First-principles data

We ran DFT-r2SCAN on Ga$_{32}$MgBa$_{7}$O$_{56}$ in #5 and found that its density is 4.85 g/cm³, its energy above competing phases is 47 meV/atom and its cohesive energy is 5.03 eV/atom.

When KZn4P3 in R-3m is calculated with LAK, the density is 3.97 g/cm³ and the energy above competing phases is -11 meV/atom.

When BaZnF$_{4}$ (110) on top of CuInS$_{2}$ (110), lattice match 2 is calculated with r²SCAN+rVV10, the work of separation is 0.830 J/m², the shortest distance across is 2.11 Å and the interface dipole is -0.395 eV.

We ran r²SCAN+rVV10 on AgBSe$_{2}$ in #15 and found that its nearest neighbours (B–Se) is 2.07 Å and its nearest neighbours (Ag–Se) is 2.63 Å.

When HfCrAgS$_{4}$ in #74 is calculated with DFT-r2SCAN, the distance to the next valence band of its spin is 0.00 eV.

When AlGaZn$_{3}$Se$_{6}$ in #146 is calculated with DFT-r2SCAN, the volume is 23.9 Å³/atom.

When Na2S2O3 in P21/c is calculated with DFT-r2SCAN, the bulk modulus is 30 GPa.

We ran DFT-r2SCAN on Ga$_{5}$PtHf in #123 and found that its states at the Fermi level per eV per atom of its element (Hf 5d) is 0.62, its states at the Fermi level per eV per atom of its element (Pt 5d) is 0.17, its states at the Fermi level per eV per atom of its element (Ga 4s) is 0.095 and its states at the Fermi level per eV per atom of its element (Ga 4p) is 0.22.

When C6H12K2MnN8O16 in P-1 is calculated with r²SCAN+U+rVV10, the hole mass (at 3° from b) is 3.2 m_e and the hole mass (at 9° from the normal to the bc plane) is 35 m_e.

When monoclinic Cr$_{3}$Se$_{4}$ in #12 is calculated with DFT-r2SCAN, the rms displacement along one axis at 0 K (Cr) is 0.044 Å and the rms displacement along one axis at 0 K (Se) is 0.041 Å.

When C$_{28}$H$_{28}$O$_{2}$P$_{2}$ in #2 is calculated with r²SCAN+rVV10, the energy above hull is 129 meV/atom, the cohesive energy is 5.03 eV/atom and the density is 1.37 g/cm³.

We ran DFT (LDA) on calcium dissolved at low concentration in α-diniobium carbide in #62 and found that its heat of solution of Ca on Nb's site is 2.84 eV, its heat of solution of Ca on Nb's site at saturation is 2.84 eV and its change of volume by one atom of Ca on Nb's site is 5.3 Å³.

When 1T-platinum disulfide in #164 is calculated with rev-vdW-DF2, the density is 7.86 g/cm³ and the energy above competing phases is -103 meV/atom. Experiment gives PtS2 (P-3m1) a density of 7.66 g/cm³ (298 K).

We ran DFT-r2SCAN on Heusler Co2FeIn in Fm-3m and found that its lowest optical phonon at the zone centre (negative if imaginary) is 184.9 cm⁻¹.

When La3MgIn2 in P-3m1 is calculated with DFT-r2SCAN, the phonon energy below which half of the resistivity at 77 K lies is 5.5 meV.

We ran r²SCAN+rVV10 on amorphous Si48Se29Te23 (remark: a learned potential made the glass) and found that its electronic dielectric constant is 7.67 and its static dielectric constant is 9.56.

We ran DFT-r2SCAN on Pt$_{2}$Rh$_{7}$ in #162 and found that its energy of formation is -0.01 eV/atom.

We ran r²SCAN+rVV10 on GaCu$_{2}$AgTe$_{4}$ in #121 and found that its states at the Fermi level is 0.61 per eV per atom.

We ran TASK on PaNb3O10 in P6/mmm and found that its calculated band gap is 2.20 eV.

We ran DFT-r2SCAN on Ga$_{6}$Ni$_{6}$Y in #71 and found that its resistivity times mean free path along worst axis is 22.8 ×10⁻¹⁶ Ω m² and its spin polarisation of current is 6 %.

When Re$_{2}$CrO$_{8}$ in #164 is calculated with DFT-r2SCAN, the bulk modulus is 34 GPa.

When HfCrCuSe$_{4}$ in #74 is calculated with DFT-r2SCAN, the quadrupole coupling size (Cr) is 3.77 MHz, the highest NQR line (Cr) is 2.06 MHz, the field gradient Vzz (Hf) is 4.44 ×10²¹ V/m², the field gradient's asymmetry (Hf) is 0.13, the quadrupole coupling size (Hf) is 362 MHz and the highest NQR line (Hf) is 77.4 MHz.

When ThLiCsTe$_{3}$ in #63 is calculated with r²SCAN+rVV10, the electron density of states mass is 0.97 m_e, the effective density of conduction states at 300 K is 2.4e+19 per cm³, the distance to the next conduction band is 0.10 eV, the hole mass is 1.5 m_e, the hole density of states mass is 3.2 m_e and the effective density of valence states at 300 K is 1.5e+20 per cm³.

We ran DFT-r2SCAN on In$_{2}$PAs in #6 (+1.5% (100) biaxial strain) and found that its lattice constant a is 7.275 Å, its lattice constant b is 4.312 Å, its lattice constant c is 10.55 Å, its density is 5.051 g/cm³, its mean distance to the nearest neighbour is 2.592 Å and its shortest distance from P to its first shell of neighbours is 2.561 Å.

When the Cl$_\text{Se}$ defect (site 1 of 2) in a sheet of Pt$_{3}$S$_{2}$Se$_{4}$ (substituted fraction x = 1/12) is calculated with DFT (LDA) (remark: doubtful), the work function is 5.15 eV.

We ran DFT-HSE06 on Co$_{4}$ZnCu$_{3}$O$_{12}$ in #204 and found that its sizes of the largest moments within atomic spheres (O) is 0.16 μB.

We ran DFT-r2SCAN on Zr$_{2}$Ca$_{5}$Sb$_{4}$ in #115 and found that its energy of formation is -1.02 eV/atom.

We ran DFT-r2SCAN on NbMg$_{2}$N$_{3}$ in #15 (at 600 kelvin) and found that its frequency below which heat is carried (50%) is 83 cm-1 and its frequency below which heat is carried (90%) is 252 cm-1.

When MnRuRhSi in F-43m is calculated with DFT-r2SCAN, the elastic constant (C11) is 384 GPa, the elastic constant (C12) is 168 GPa and the elastic constant (C44) is 122 GPa.

When NbLaBa$_{2}$O$_{6}$ in #201 is calculated with DFT-r2SCAN, the energy above hull is 12 meV/atom, the cohesive energy is 6.43 eV/atom and the density is 6.14 g/cm³.

We ran DFT-r2SCAN on chalcopyrite LGSe and found that its lowest optical phonon at the zone centre (negative if imaginary) is 76.12 cm⁻¹.

We ran DFT-r2SCAN on the TiGaLaO$_{5}$ (110) surface in #15 (terminated by O over LaGaO) and found that its outer atoms move out from slab middle (O) is -0.08 Å.